Calculated properties

SnIrMg in F-43m was studied in r2SCAN, quasi-harmonic to first order, at constant pressure, with the electrons' part, if any, where its heat capacity at constant pressure at 300 K by r2SCAN equals 72.6 J/(mol K).

Within PET-OMAD-S (machine-learned potential), WC-type MoP (at 6 GPa) is found to have an entropy at 298.15 K of 40.16 J/(mol K).

GaZn2Cu in Pnma was studied in a learned potential, quasi-harmonic to first order, at constant pressure, on a structure that the potential relaxed and DFT didn't, where its heat capacity at constant pressure at 300 K by a learned potential equals 102.0 J/(mol K).

Within GGA-PBEsol, marcasite-type OsP2 in Pnnm is found to have a lowest optical phonon at the zone centre (negative if imaginary) of 155.5 cm⁻¹, a mean linear thermal expansion coefficient at 300 K of 4.375 10⁻⁶/K, a mean Grüneisen parameter at 300 K of 1.268, a heat capacity at constant pressure at 300 K of 62.19 J/(mol K) and an entropy at 298.15 K of 61.38 J/(mol K). In experiments on it, the heat capacity is 71.14 J/(mol K) (orthorhombic, 298 K) and the standard entropy is 20 cal/(mol K) (298 K).